We ran PBEsol+D3(BJ) on B3 beryllium sulfide and found that its volume of the unit cell is 108.4 Å³ and its number of formula units Z is 4.

We ran r2SCAN meta-GGA on Mg<sub>2</sub>FeGa<sub>3</sub> [Cmcm, No. 63] and found that its volume of the unit cell (24 atoms) is 390.2 Å³ and its volume per atom is 16.26 Å³.

We ran r2SCAN+rVV10 on Ac<sub>6</sub>NiI<sub>10</sub> [P-1, No. 2] and found that its volume of the conventional unit cell (Z = 1) is 766.5 Å³.

When Gd<sub>2</sub>Al<sub>3</sub>Si<sub>4</sub> [Cmce, No. 64] is calculated with r2SCAN meta-GGA, the conventional cell volume is 661.0 Å³, the number of formula units Z is 4 and the volume per atom is 18.36 Å³.

We ran r2SCAN+rVV10 on Ni<sub>3</sub>InP<sub>5</sub> [P4/mbm, No. 127] and found that its unit-cell volume is 285.8 Å³ and its number of formula units Z is 2.

When ZrTiLi2 [Imma] is calculated with PET-OMat-S (machine-learned potential), the volume of the unit cell is 324.8 Å³, the number of atoms in the cell is 16 and the volume per atom is 20.30 Å³.

When La<sub>2</sub>Ir<sub>2</sub>Ni [Immm, No. 71] is calculated with HSE06 hybrid DFT, the unit cell volume (10 atoms) is 208.3 Å³.

We ran r2SCAN+rVV10 on Tl2CuGeBr5 [Cmc21] and found that its volume of the unit cell is 1040 Å³, its number of atoms in the cell is 36 and its volume per atom is 28.89 Å³.

When LiAu<sub>2</sub>F<sub>4</sub> [Fd-3m, No. 227] is calculated with r2SCAN meta-GGA, the volume of the unit cell (Z = 8) is 789.6 Å³ and the volume per atom is 14.10 Å³.

We ran SCAN+rVV10 on MgHgS<sub>2</sub> [Pmc2<sub>1</sub>, No. 26] and found that its cell volume is 190.5 Å³ and its number of formula units Z is 2.

When PtNi3 [R-3m] is calculated with EAM (force field), the cell volume V (hexagonal axes) is 137.4 Å³ and the number of atoms in the cell is 12.

We ran r2SCAN meta-GGA on Ti8Mo [P-62m] and found that its volume of the conventional unit cell is 151.2 Å³ and its number of atoms in the cell is 9.

When rhenium trioxide (ReO<sub>3</sub>) [P4/mmm, No. 123] is calculated with DFT (PBEsol), the unit-cell volume (Z = 1) is 52.59 Å³ and the volume per atom is 13.15 Å³.

When CaWO4 [I41/a] is calculated with HSE06 hybrid DFT, the unit cell volume (24 atoms) is 315.8 Å³.

When Co<sub>4</sub>PdFe [Pmm2, No. 25] is calculated with MACE-MPA-0 (machine-learned potential), the conventional cell volume is 72.40 Å³, the number of atoms in the cell is 6 and the volume per atom is 12.07 Å³.

When lithium bismuthide (Li<sub>3</sub>Bi) [Immm, No. 71] is calculated with PET-OMAD-S+D3(BJ) (machine-learned potential), the cell volume V is 134.3 Å³ and the number of atoms in the cell is 8.

When In<sub>2</sub>GaBN<sub>4</sub> [I-42m, No. 121] is calculated with PET-OMAD-S (machine-learned potential), the volume of the unit cell is 184.0 Å³ and the number of formula units Z is 2.

When Li<sub>5</sub>Cu<sub>2</sub>Si<sub>2</sub> [P-3m1, No. 164] is calculated with r2SCAN meta-GGA, the conventional cell volume is 120.3 Å³, the number of atoms in the cell is 9 and the volume per atom is 13.37 Å³.

When Nb2CoPtGe2 [Pmc21] is calculated with r2SCAN meta-GGA, the unit cell volume is 179.3 Å³ and the number of formula units Z is 2.

When Cu5NiSn2 [Pmm2] is calculated with DFT (PBE), the unit-cell volume (Z = 1) is 114.1 Å³.

When GdPaPt<sub>2</sub> [P2<sub>1</sub>/m, No. 11] is calculated with r2SCAN meta-GGA, the unit cell volume is 180.3 Å³ and the number of atoms in the cell is 8.

When Pb5S3Se2 [R-3m] is calculated with PET-MAD-S 1.6 (machine-learned potential), the volume of the conventional unit cell (hexagonal axes) is 835.9 Å³ and the number of atoms in the cell is 30.

We ran DFT (PBEsol) on TiFeGe [P6<sub>3</sub>/mmc, No. 194] and found that its volume of the unit cell is 77.82 Å³ and its number of atoms in the cell is 6.

We ran DFT (PBEsol) on ZrHf<sub>2</sub>GeO<sub>8</sub> [Pmm2, No. 25] and found that its unit cell volume is 230.4 Å³ and its number of atoms in the cell is 12.

When Ti<sub>3</sub>Co<sub>2</sub>Ir<sub>3</sub> [P-62m, No. 189] is calculated with DFT (PBEsol), the volume of the unit cell is 107.6 Å³ and the number of atoms in the cell is 8.

We ran HSE06+D3 on Bi<sub>2</sub>Se<sub>3</sub>S [Cm, No. 8] and found that its cell volume is 648.1 Å³ and its number of formula units Z is 4.

When Pd<sub>3</sub>AuGa<sub>4</sub> [R3, No. 146] is calculated with r2SCAN meta-GGA, the cell volume (hexagonal axes, 24 atoms) is 365.8 Å³.

When rhombohedral Pb2MgUO6 [R3, rhombohedral] is calculated with r2SCAN meta-GGA, the unit cell volume (hexagonal axes, 30 atoms) is 425.4 Å³.

When AgCd<sub>2</sub>ZnF<sub>8</sub> [P-1, No. 2] is calculated with r2SCAN meta-GGA, the unit-cell volume (12 atoms) is 168.7 Å³.

When Hf<sub>2</sub>RuZn [P4/mmm, No. 123] is calculated with AM05, the cell volume V is 67.32 Å³ and the number of formula units Z is 1.

We ran r2SCAN+rVV10 on SrAl<sub>2</sub>Te<sub>4</sub> [I422, No. 97] and found that its unit cell volume is 464.1 Å³ and its number of atoms in the cell is 14.

We ran MACE-MPA-0 (machine-learned potential) on rock salt indium antimonide [Fm-3m, No. 225] and found that its cell volume is 228.7 Å³, its number of formula units Z is 4 and its volume per atom is 28.59 Å³.